{"compound": "Au3In on AlGaAs2(110)", "method": "r2SCAN", "interface energy per unit area [J/m²]": 0.49}
{"compound": "triclinic IrMg2CuO6", "space_group": "P1, No. 1", "method": "HSE06", "calculated bandgap energy [eV]": 1.54}
{"compound": "triclinic Fe4Sb2O5C2F20", "space_group": "P1, No. 1", "method": "r2SCAN+U+rVV10", "ΔE_f [eV atom⁻¹]": -2.27}
{"compound": "tetragonal CuPt3La2Si4", "space_group": "P-4m2, No. 115", "method": "r2SCAN", "unscreened intraband plasma energy [eV]": 4.71, "lowest principal unscreened plasma frequency [eV]": 3.34, "lowest plasmon excitation energy [eV]": 15.69, "solar absorptance α_s (opaque) [%]": 44, "visible light transmittance of a 10 nm film [%]": 36, "width of the energy range where the principal components of Re ε differ in sign [eV]": 0.00}